Simulation summary

glassy Hf0.74Y0.15Si0.11O1.925 by r2SCAN+rVV10 (remark: a learned potential made the glass; this method failed its lab check; its conductivities tend to be low) → 100 K thermal conductivity by the Allen-Feldman (AF) method 0.393 W/(m·K), 150 K thermal conductivity by the Allen-Feldman (AF) method 0.541 W/(m·K), 200 K thermal conductivity by the Allen-Feldman (AF) method 0.652 W/(m·K), 250 K thermal conductivity by the Allen-Feldman (AF) method 0.732 W/(m·K), 400 K thermal conductivity by the Allen-Feldman (AF) method 0.862 W/(m·K), 500 K thermal conductivity by the Allen-Feldman (AF) method 0.902 W/(m·K)
glassy Ge18Se10Te72 by r2SCAN+rVV10 (remark: a learned potential made the glass; this method failed its lab check; its conductivities tend to be low) → 600 K thermal conductivity by the Allen-Feldman (AF) method 0.125 W/(m·K)
amorphous Si42Al34Sr24 oxide by r2SCAN+rVV10 (remark: a learned potential made the glass; this method failed its lab check; its conductivities tend to be low) → 600 K thermal conductivity by the Allen-Feldman (AF) method 0.893 W/(m·K)
glassy Si–B–N–H (15 at.% Si, 17 at.% B, 38 at.% N and 30 at.% H, density 2.367 g/cm³) by r2SCAN+rVV10 (remark: a learned potential made the glass; this method failed its lab check; its conductivities tend to be low) → 600 K thermal conductivity by the Allen-Feldman (AF) method 1.33 W/(m·K)